Task: estimate the r2SCAN meta-GGA result for Ca2PrMg4Ge4 (space group Immm).
Answer: formation energy -0.61 eV/atom

Q: What does PET-OMat-S (machine-learned potential) give for 6H-SiC (space group P6_3mc) (P63mc configuration 2 prior to optimization)?
A: The formation energy is -0.26 eV/atom.
As measured, it has a formation enthalpy of -65.2 kJ/mol (6H, 298 K).

Q: What does GW (G₀W₀@PBE) give for ZnO (space group F-43m) (uniaxial strain ∥ [001]: +2%)?
A: The theoretical band gap is 1.78 eV.
Experiment gives unstrained ZnO (zinc blende, F-43m) a band gap of 3.27 eV.

Q: What does r2SCAN+rVV10 with independent particles and HSE06's gap, at long wavelengths give for BaYCuSe3 (space group Cmcm) (gap: HSE06, wavelength: 589, thickness: 500)?
A: The long-wave refractive index by independent particles is 2.55 and the long-wave birefringence by independent particles is 0.074.

Q: What does r2SCAN+rVV10 give for USi3O9 (space group P-6c2)?
A: The density is 3.67 g/cm³ and the cohesive energy is 6.55 eV/atom.

Task: estimate the DFT (PBE) result for Cs2SiTe3 (space group C2/m) (non-spin-polarized).
Answer: density 3.89 g/cm³ and cohesive energy 2.92 eV/atom

Task: estimate the HSEsol result for Ag2TeS3 (space group Cc).
Answer: formation energy -0.09 eV/atom

Q: What does PET-OMAD-S (machine-learned potential) give for MgNiAs (space group F-43m) (remark: without LO-TO splitting)?
A: The highest zone-center phonon frequency is 286 cm-1.

Task: estimate the HSE06+D3 result for MnNb2S4 (space group Pnnm).
Answer: density 5.18 g/cm³
When Mn0.5NbS2 (alloy, hexagonal) is measured, the density is 4.71 g/cm³.

Task: estimate the PBE+D3(BJ) result for a sheet of WSSe (space group R3m) (N = 2 layers).
Answer: cleavage energy 0.63 J/m2

Q: What does r2SCAN meta-GGA give for ScZrPdN (space group Cmcm)?
A: The volume is 15.2 Å³/atom.

Q: What does r2SCAN meta-GGA give for SiB2P2 (space group P1) (non-spin-polarized)?
A: The formation energy is -0.28 eV/atom.